First-principles data

Formula; Symmetry; System; Theory; Result
zinc cyanamide (ZnCN2); R-3m; 300 K; r²SCAN; "frequency below which phonons contribute 50% of κ_L 77 cm^-1; frequency below which phonons contribute 90% of κ_L 236 cm^-1"
MgSe/MgS0.5625Te0.4375 interface, coherently strained to (001)-oriented InP; -; -; HSE06 + SOC; "barrier height for electrons going from MgSe to MgS0.5625Te0.4375 0.235 eV; barrier height for holes going from MgSe to MgS0.5625Te0.4375 -1.003 eV; calculated bandgap of MgSe 3.524 eV; calculated bandgap of MgS0.5625Te0.4375 2.755 eV"
LaAg2Sn; Fm-3m; -; r²SCAN; "C11 91.6 GPa; C12 64.1 GPa; C44 23.8 GPa"
YPd3Al9; R32; -; r²SCAN; heat of formation -0.66 eV per atom
FeCo5Pd; R3m; -2.4% uniaxial strain along [11-20]; PET-OMat-S (machine-learned potential); "strain-induced change in total energy 4.693 meV/atom; applied uniaxial stress (σ > 0 for tension) -5.689 GPa"
Fe2NiPd; P4/mmm; -; r²SCAN; "shear elastic modulus 76 GPa; Young's modulus (Y) 201 GPa"
V2Mn3Ge3; P6_3/mcm; -; r²SCAN; V/N 14.6 A^3/atom
LaNbO3(TeO3); P-1; -; r²SCAN; effective mass of electrons 5.80 m_0
La2Cu3AuAl4; P-4m2; -; r²SCAN; "reflectance at 450 nm 51 %; reflectance at 550 nm 52 %; reflectance at 633 nm 50 %; reflectance at 650 nm 52 %"
WSe2O; P4/mmm; -; PET-OMAD-S (machine-learned potential); V/N 22.9 A^3/atom
La8RuRhIr2; P2/m; -; r²SCAN; "La 5d contribution to N(E_F) in states per eV per La atom 0.81; La 4f contribution to N(E_F) in states per eV per La atom 0.074; Ru 4d contribution to N(E_F) in states per eV per Ru atom 0.14; Rh 4d contribution to N(E_F) in states per eV per Rh atom 0.11; Ir 5d contribution to N(E_F) in states per eV per Ir atom 0.11"
MoB2(10-14)/SrZn2As2(10-11); -; -; r²SCAN+rVV10; "minimum interfacial distance 2.14 angstrom; interface dipole Δ 1.24 eV"